compound; space group; method; σ_abs/V for a small spherical nanoparticle in water at λ = 400–700 nm [μm²/μm³]; σ_abs/V for a small spherical nanoparticle in water at λ = 700–1350 nm [μm²/μm³]
ordered Mg0.5Zn2.5Ag2; P4/mmm, tetragonal; DFT-r2SCAN; 13; 2.8